First-principles data

Cu2AgVTe4 [P-42m]; PBEsol; unit cell volume (Z = 1): 210.8 Å³
Rb2AgF5 [P4/mmm]; r2SCAN; unit cell volume (8 atoms): 155.9 Å³; volume per atom: 19.49 Å³
MnAlW2O8 [P-1]; r2SCAN+U; unit-cell volume: 257.5 Å³; number of formula units Z: 2
ordered Ga0.5Al0.5Sb0.5As0.5 [P3m1, no. 156]; PET-MAD-S 1.6 (machine-learned potential); cell volume (4 atoms): 103.4 Å³
BiSbS2I2 [Pmn21]; PBE+D3(BJ); volume of the conventional unit cell: 352.6 Å³; number of atoms in the cell: 12; volume per atom: 29.38 Å³
AgIr7 [P4/mmm, no. 123]; HSE12; conventional cell volume (8 atoms): 114.7 Å³
LiTiRhGe [F-43m, no. 216]; MS2; unit cell volume: 216.8 Å³; number of formula units Z: 4
TaNbMo2P4 [Pmm2]; r2SCAN; cell volume: 121.1 Å³; number of formula units Z: 1
RhTeI [C2/m]; r2SCAN+rVV10; unit cell volume: 334.9 Å³; number of atoms in the cell: 12
Cd2Hg2SSe3 [Pm, no. 6]; PET-MAD-S 1.6 (machine-learned potential); unit cell volume: 227.2 Å³; number of formula units Z: 1
Sc5CuZn4 [P4/mmm]; r2SCAN; unit cell volume (Z = 1): 181.7 Å³; volume per atom: 18.17 Å³
Pd3CuGa2 [Ibam]; r2SCAN; unit-cell volume (24 atoms): 349.9 Å³
Ni2CuSn [F-43m, no. 216]; PBEsol; volume of the unit cell (16 atoms): 208.4 Å³
RuCoPtSi6 [Imm2, no. 44]; PET-OMat-S (machine-learned potential); volume of the unit cell: 261.6 Å³; number of formula units Z: 2
Hf3Rh2C2 [I4/mmm]; r2SCAN; unit cell volume: 198.1 Å³; number of formula units Z: 2; volume per atom: 14.15 Å³
Tl3CuO2 [P41212, no. 92]; r2SCAN+U; cell volume (Z = 4): 557.3 Å³